Q: What does r2SCAN+rVV10 give for orthorhombic MoTaS4 (space group #35)?
A: The average atomic basin volume of tantalum from Bader analysis is 12.1 Å³, the average atomic basin volume of molybdenum from Bader analysis is 12.9 Å³ and the average atomic basin volume of sulfur from Bader analysis is 22.2 Å³.

Task: estimate the DFT-r2SCAN result for cubic CuFeTi2 (space group #225).
Answer: average atomic basin volume of titanium from Bader analysis 10.6 Å³, average atomic basin volume of iron from Bader analysis 18.0 Å³ and average atomic basin volume of copper from Bader analysis 16.5 Å³

Q: What does DFT-r2SCAN give for Sr2TmRuO6 (space group P21/c)?
A: The average atomic basin volume of strontium from Bader analysis is 16.3 Å³, the average atomic basin volume of thulium from Bader analysis is 11.7 Å³, the average atomic basin volume of ruthenium from Bader analysis is 9.7 Å³ and the average atomic basin volume of oxygen from Bader analysis is 13.3 Å³.

Task: estimate the DFT-r2SCAN result for hexagonal Zr6SiBi2 (space group #189).
Answer: average atomic basin volume of zirconium from Bader analysis 18.6 Å³, average atomic basin volume of silicon from Bader analysis 24.7 Å³ and average atomic basin volume of bismuth from Bader analysis 33.3 Å³